First-principles data

Within HSE, TiTaNi2Al2Si2 [Pmm2, no. 25] is found to have a density of states N(E) averaged over approximately E_F ± 0.4 eV of 0.428 states/eV per atom and a maximum zone-centre phonon frequency ω_max of the modelled cell of 397.9 cm-1. NaLiSeO4 [I-4, no. 82] was studied in r²SCAN, where its volume equals 15 Å^3/atom. the InxGa1−xAs (x = 0.5625)/InAs interface (substrate: InP(001)) was studied in HSE06+SOC, where its ΔE_c (InAs relative to In0.5625Ga0.4375As) equals -0.148 eV, its ΔE_v (In0.5625Ga0.4375As relative to InAs) equals -0.134 eV, its computed bandgap of In0.5625Ga0.4375As equals 0.601 eV and its computed bandgap of InAs equals 0.319 eV. A (001) slab of Ba4Cu2O7 [P21/c, no. 14] (outermost layer O, subsurface Ba, O and Cu) was studied in r²SCAN, where its energy of filled surface states above the top of the valence band equals 0.27 eV and its direction-averaged surface stress (tensile positive) equals 0.6 N/m. Cu2ZnSiSe4 [Pmn21, no. 31] was studied in r²SCAN, where its average phonon frequency of the Cu atoms equals 122 cm-1, its average phonon frequency of the Zn atoms equals 138 cm-1, its average phonon frequency of the Si atoms equals 350 cm-1 and its average phonon frequency of the Se atoms equals 163 cm-1. Within r²SCAN, a (10-1) slab of Y4Ga2O [P21/m, no. 11] (remark: on (10−1), next to Ga and Y) is found to have an E_ads(dissociated H2, adjacent fragments, r2SCAN) of -1.55 eV. Within r2SCAN+U shifted to the HSE06 gap, NaMo2(PO4)3 [C2, no. 5] is found to have a refractive index along the b axis at 589 nm of 1.87, a refractive index at 11° from [001] at a wavelength of 589 nm of 1.87 and a RI at 589 nm (vibration direction 46° from a) of 2.16. Within SOGGA, NbSi [Cmcm, no. 63] is found to have a volume of 15 Å^3/atom. Within r2SCAN+rVV10, TiSi2(001) [Cmcm] on a TiC(100) substrate, fit 2 is found to have an ideal work of separation of 2.27 J/m², a smallest cross-interface atomic separation of 1.87 Å and a V_CPD of -0.0511 eV. Within r²SCAN, Ca3Al2O6 [I4/mmm] is found to have an effective mass of electrons of 0.61 m0. A configurationally random alloy of Ti(O1−xSex)2 (x = 0.031) [Pbca, no. 61] was studied in HSE, where its computed band gap equals 2.1 eV. Within r2SCAN+U+rVV10, KSr3Cu4Cl12 [R32, no. 155] is found to have a resistivity × MFP, worst axis of 453 ×10⁻¹⁶ Ω m² and a degree of transport spin polarisation of -100 %. Li vacancy in K2LiAlH6 [R-3m] was studied in HSE (remark: further charges may be stable), where its (+1/-1) defect level above the top of the valence band equals 1.70 eV and its (+1/-1) defect level below the bottom of the conduction band equals 1.99 eV. Within r2SCAN+rVV10, Rb2NbBr4Cl2 [I4/mmm, no. 139] is found to have an electron effective mass in the ab plane of 2.2 m0 and a m_e* along c of 1.4 m0. In experiments on CuNb2O6 (phase not stated), the band gap is 1.9 eV (powder, p-type, solution combustion synthesis, calcined at 600 C). Within r2SCAN+U, CuNb2O6 [P-1, no. 2] is found to have a computed band gap of 2.2 eV. CaY2Pt2Au [I4mm, no. 107] was studied in PET-MAD-S 1.6 (machine-learned potential), where its VRH shear modulus G equals 32.21 GPa, its modulus of elasticity (Hill average) equals 84.38 GPa, its maximum zone-centre phonon frequency ω_max of the modelled cell equals 202.9 cm-1, its energy of mixing ΔE_mix (reference states: CaY2Au3 and CaY2Pt3, both in space group P4/mmm) equals -1.416 meV/atom, its Hill-averaged Poisson ratio equals 0.310 and its longitudinal sound velocity v_l (polycrystalline) equals 3.399 km/s.